Computed values

* BeHgS2 [Pmn21, No. 31]: DFT-LDA energy relative to the P-4m2 phase -14.93 meV per atom